Crystal  Space group  System  measured  Functional  Remark  Result
GeP  R-3m  -  -  HSE06 hybrid DFT  -  theoretical monolayer energy gap 2.07 eV
Cu2WO4  P-1  C on O's site, site 2i at 0.13 0.66 0.6, in the growth that favours it most  -  r2SCAN with HSE06 band edges  -  defect formation energy at mid-gap 5.07 eV
Mg₃TiIr₂  Fd-3m  -  -  r2SCAN meta-GGA  -  density of states at the Fermi level 0.40 per eV per atom
CrMn₄Co₁₀Ga₅  R-3m  -  -  r2SCAN meta-GGA  -  theoretical bandgap energy 0.00 eV
AlSb3S2Se4  Cm  -  -  r2SCAN meta-GGA  -  lowest q = 0 optical phonon frequency ν_opt (minus sign if imaginary) -45.90 cm-1
LaTaN₂O (010) surface  Pmc2₁  11.3 Å film  bulk LaTaN2O (perovskite): optical gap = 2.0 eV (powder, from absorption onset wavelength, diffuse reflectance)  DFT (PBEsol)  -  theoretical bandgap energy 1.27 eV
CuHg2GaTe4  I-42m  -  -  r2SCAN+rVV10  without LO-TO splitting  top zone-centre optical mode 194 cm-1
thoreaulite (SnTa₂O₆)  -  -  -  r2SCAN meta-GGA  -  average frequency weighted by the Sn partial VDOS 120 cm-1; average frequency weighted by the Ta partial VDOS 180 cm-1; average frequency weighted by the O partial VDOS 440 cm-1
CoRhAl₂  Fm-3m  -  -  r2SCAN meta-GGA  -  minimum Co–Al interatomic distance 2.53 Å; minimum Rh–Al interatomic distance 2.53 Å
Bi10Mo3O24  C2  Cl on O's site, site 4c at 0.18 0.14 0.84  -  r2SCAN with HSE06 band edges  further charges may be stable  emission FWHM at 300 K for hole capture in charge state 0 0.59 eV
monolayer MoTe2 on ZrSiTe  -  -  -  r2SCAN+rVV10  -  work of adhesion W_adh for rigid separation 0.292 J/m^2; interlayer distance 3.74 Å; contact work function 4.91 eV; VL shift on addition of the two-dimensional layer -0.0386 eV
CuNi₅Se₈  F-43m  -  -  r2SCAN meta-GGA  -  cell parameter a 9.989 Å
Heusler Co₂NbGa  -  -  -  r2SCAN meta-GGA  -  frequency of the strongest Raman-active phonon 224 cm-1
Gd₃Co₂Ge₄ (010) surface  C2/m  outermost layer Gd₃Co₂Ge₄, subsurface Gd₃Co₂Ge₄  -  r2SCAN meta-GGA  -  surface energy σ 1.45 J/m^2
BaAl3  P63/mmc  -  -  r2SCAN meta-GGA  -  minimum Al–Al interatomic distance 2.75 Å; minimum Ba–Al interatomic distance 3.55 Å
Pd₃Zn₁₀  Cm  -  -  r2SCAN meta-GGA  -  mean atomic volume 14.2 Å³/atom
BaY₂Si₃O₁₀  P2₁/m  -  -  r2SCAN meta-GGA  -  principal EFG component V_zz at the Ba site 9.57 ×10²¹ V/m²; barium electric field gradient (EFG) asymmetry parameter 0.21; unsigned quadrupole coupling constant (QCC) of Ba 54.6 MHz; maximum barium nuclear quadrupole resonance (NQR) frequency 27.5 MHz; principal EFG component V_zz at the Y site 5.93 ×10²¹ V/m²; yttrium electric field gradient (EFG) asymmetry parameter 0.65
LaAsO₄  I4₁/amd  -  -  r2SCAN meta-GGA  -  electronic contribution to the dielectric constant from r2SCAN 3.39
Co₅Ir  Cmmm  -  -  r2SCAN meta-GGA  -  reflectance dip wavelength 460 nm; minimum reflectance of the dip 58 %
Cs₂SrSnBr₆  P4/mmm  -  -  r2SCAN+rVV10  -  electron DOS mass m_de 1.4 m0; effective density of states in the conduction band at 300 K 4e+19 per cm³; energy of the next conduction band above the lowest one 0.00 eV; m_h* 0.17 m0; m_h* (DOS) 0.24 m0; effective DOS N_v (T = 300 K) 3e+18 per cm³
Ba₅Sb₄  Cmce  conduction-band electrons  -  r2SCAN with spin–orbit coupling  The undoped crystal's own electrons and holes change the coefficient by 10 μV/K or more up to 10¹⁹ per cm³ at 600 K and up to 10²⁰ at 900 K, and the second set's often at heavier doping and lower temperature too. Those values, of which some even have their sign reversed, hang on the gap, and on giving electrons and holes the same relaxation time. r2SCAN usually makes a gap too narrow. HSE06 gives these bands a gap of 0.69 eV  Seebeck coefficient S at T = 900 K and doping concentration 1e+18 cm⁻³ 57 μV/K; Seebeck coefficient S at T = 900 K and doping concentration 1e+19 cm⁻³ 2 μV/K; Seebeck coefficient S at T = 900 K and doping concentration 1e+20 cm⁻³ -288 μV/K; Seebeck coefficient S at T = 900 K and doping concentration 1e+21 cm⁻³ -170 μV/K
Sc₂O₂S  P6₃/mmc  S-on-O antisite defect (S(O)), in the growth that favours it most  -  r2SCAN with HSE06 band edges  -  defect formation energy at mid-gap 2.31 eV
HgIn4P4S  R3m  -  -  HSE06 with spin–orbit coupling  -  relaxation-time-normalized electrical conductivity of the undoped crystal at 600 K 4.3e-05 ×10¹⁸ per Ω m s; relaxation-time-normalized electrical conductivity of the undoped crystal at 900 K 0.0035 ×10¹⁸ per Ω m s
CeO  Fm-3m  -  -  r2SCAN meta-GGA  -  mean atomic volume 15.7 Å³/atom
KMnP  P4/nmm  at 600 K  -  r2SCAN meta-GGA  -  frequency ω at which the normalized cumulative κ_L reaches 50% 63 cm-1; frequency ω at which the normalized cumulative κ_L reaches 90% 125 cm-1
half-Heusler YPdSb  F-43m  substitutional Sn impurity at the Sb site (Sn(Sb)), in the growth that favours it most  -  r2SCAN with HSE06 band edges  Its formation energy is below zero at every Fermi level, so either the crystal takes up this defect in bulk, or a competing phase that would limit it isn't listed  defect formation energy ΔH_D,q (q = 0, E_F = E_V) -0.11 eV; defect formation energy ΔH_D,q (q = -1, E_F = E_V) -0.10 eV
Ba₂CrUS₆  C2/m  -  -  r2SCAN meta-GGA  -  effective mass of electrons normal to the (100) plane 0.81 m0; electron mass parallel to the c-axis 28 m0; electron mass parallel to the b-axis 30 m0
H2O  Cmc21  -  H2O (ice, P63/mmc): optical gap = 7.4 eV (ultraviolet absorption edge)  HSE06 hybrid DFT  -  theoretical direct band gap 7.59 eV; theoretical band gap including spin-orbit coupling 7.39 eV
Cs₂ZrIBr₅  I4mm  -  -  r2SCAN+rVV10  -  electron DOS mass m_de 5.0 m0; effective density of states in the conduction band at 300 K 2.8e+20 per cm³; energy of the next conduction band above the lowest one 0.00 eV; m_h* 1.2 m0; m_h* (DOS) 2.3 m0; effective DOS N_v (T = 300 K) 8.8e+19 per cm³
Mg₅In₄Ga₄Se₁₇  I-4  -  -  r2SCAN+rVV10  -  heat of formation -0.92 eV atom⁻¹
AcScO₂S  P4mm  -  -  r2SCAN meta-GGA  -  energy above the convex hull 57 meV atom⁻¹; cohesive energy per atom 6.61 eV atom⁻¹; density 5.78 g/cm^3; DFT+SOC formation energy -3.366 eV atom⁻¹
ordered Mg₀.₅Zn₀.₅SiN₂  I-4  -  -  MS1  -  heat of formation -0.99 eV atom⁻¹